DFT results

UKRbF<sub>6</sub> [P-31c] by r²SCAN+U => site moments (U) 1.66 μB
TbMg(110) on top of Pd<sub>2</sub>Si(11-21) by r²SCAN+rVV10 => work of separation 2.94 J/m², shortest distance across 2.61 Å, contact potential -1.36 eV
cadmium selenide [Pm-3n] by r²SCAN+rVV10 => mean Bader charge (Cd) 0.83 e, mean Bader charge (Se) -0.83 e
AgSbS [Pnma], positive charge carriers (holes) by r²SCAN + spin-orbit coupling (remark: The undoped crystal's own electrons and holes change the coefficient by 10 μV/K or more up to 10¹⁸ per cm³ at 300 K, up to 10¹⁹ at 600 K and up to 10²⁰ at 900 K, and the second set's often at heavier doping and lower temperature too. Those values, of which some even have their sign reversed, hang on the gap, and on giving electrons and holes the same relaxation time. r2SCAN usually makes a gap too narrow) => Seebeck coefficient at 600 K (doping 1e+18 per cm³) -21 μV/K, Seebeck coefficient at 600 K (doping 1e+19 per cm³) 196 μV/K, Seebeck coefficient at 600 K (doping 1e+20 per cm³) 164 μV/K, Seebeck coefficient at 600 K (doping 1e+21 per cm³) 79 μV/K
NaBS2O8 [P2/c] by DFT-r2SCAN => static permittivity 4.7
Cs2SrCaF6 [P4/mmm] by DFT-r2SCAN => electron density of states mass 0.46 m_e, effective density of conduction states at 300 K 7.9e+18 per cm³, distance to the next conduction band 0.97 eV, hole mass 1.6 m_e, hole density of states mass 15 m_e, effective density of valence states at 300 K 1.4e+21 per cm³
CdP<sub>2</sub>(010) deposited on ferroelectric orthorhombic ZrO<sub>2</sub>(100), lattice match 2 by r²SCAN+rVV10 with HSE06 band edges => valence offset (film less substrate) 4.20 eV, conduction offset (film less substrate) 0.815 eV
TiCuRbSe<sub>2</sub>S [Cmcm] by DFT-r2SCAN => field gradient Vzz (Se) -3.96 ×10²¹ V/m², field gradient's asymmetry (Se) 0.24, field gradient Vzz (S) -3.32 ×10²¹ V/m², field gradient's asymmetry (S) 0.16, quadrupole coupling size (S) 5.57 MHz, highest NQR line (S) 2.79 MHz
sodium hydrogen selenide [Cc] by DFT-HSE06 => calculated smallest direct gap 3.692 eV, median energy of the optical transitions 7.894 eV
Ti<sub>5</sub>Se<sub>4</sub>(100) on top of MgTa<sub>2</sub>O<sub>6</sub>(101) by r²SCAN+rVV10 (remark: this method failed a lab check: work of separation) => work of separation 0.77 J/m²
OsRe<sub>4</sub>WC<sub>3</sub> [P-6m2] by DFT-r2SCAN => bulk modulus 418 GPa
Al<sub>4</sub>Ga<sub>3</sub>AgLa<sub>2</sub> [P-4m2] by DFT-r2SCAN => shear modulus 45.1 GPa, Young's modulus 114 GPa, Poisson ratio 0.26, density 5.68 g/cm³, hydrostatic bulk modulus 78.4 GPa, universal anisotropy index 0.08